r2SCAN+U gives ZrCoSbO₆ [P4₂nm] a phonon contribution to the entropy (T = 50 K) of 7.2 J/(mol K), a phonon contribution to the entropy (T = 100 K) of 34.2 J/(mol K), a phonon contribution to the entropy (T = 200 K) of 100.8 J/(mol K), a phonon contribution to the entropy (T = 298 K) of 161.1 J/(mol K), a phonon contribution to the entropy (T = 600 K) of 294.3 J/(mol K) and a phonon contribution to the entropy (T = 1000 K) of 403.2 J/(mol K). r2SCAN+rVV10 gives PaSn4S7 [Cm] an energy above the convex hull of 67 meV atom⁻¹, a crystal binding energy relative to isolated atoms of 4.34 eV/atom, a N(EF) of 0.40 per eV per atom, an unenhanced Sommerfeld coefficient γ of 11.3 mJ/(mol K²), a ρ of 5.00 g cm⁻³ and a SOC-corrected formation energy of -0.820 eV/atom. r2SCAN+rVV10 gives RhPtSe₄ [P2/m] an energy above the convex hull of 18 meV atom⁻¹, a crystal binding energy relative to isolated atoms of 4.26 eV/atom, a N(EF) of 0.25 per eV per atom, an unenhanced Sommerfeld coefficient γ of 3.54 mJ/(mol K²), a ρ of 8.54 g cm⁻³ and a SOC-corrected formation energy of -0.463 eV/atom. PET-OMAD-S (machine-learned potential) gives SnGeSi2O8 [P2/m] a lowest ω_opt(Γ) (< 0 if imaginary) of 150.9 1/cm, a mean linear expansion coefficient α at room temperature of 4.620 ×10⁻⁶ K⁻¹, a macroscopic Grüneisen parameter at room temperature of 1.138, an isobaric heat capacity Cp at room temperature of 198.8 J/(mol K) and an entropy at 298.15 K of 156.0 J/(mol K). PBEsol+DMFT predicts that Hf4Co2NiPt [P-1] (2 + 2 superlattice) has a coefficient of the T-linear term in the electronic heat capacity of 12.888 mJ/(mol K²). r2SCAN predicts that BaScV2O8 [P-3m1] has an energy above the convex hull of 123 meV atom⁻¹, a crystal binding energy relative to isolated atoms of 6.02 eV/atom, a N(EF) of 0.46 per eV per atom, an unenhanced Sommerfeld coefficient γ of 13.0 mJ/(mol K²) and a ρ of 3.45 g cm⁻³. r2SCAN gives Sc₂N [P6₃mc] an energy above the convex hull of 51 meV atom⁻¹, a crystal binding energy relative to isolated atoms of 5.70 eV/atom, a N(EF) of 0.36 per eV per atom, an unenhanced Sommerfeld coefficient γ of 2.55 mJ/(mol K²) and a ρ of 3.58 g cm⁻³. PBEsol gives Al₂ZrSi [I4/mmm] an entropy at 298.15 K of 101.68 J/(mol K).